{"formula": "monoclinic CsO₂Sb", "sg": "C2/c, no. 15", "xc": "AFQMC on cohesion (with the RPA's size correction)", "cohesive energy by AFQMC [eV per atom]": 3.90, "share of the cohesive energy that comes from correlation [%]": 53}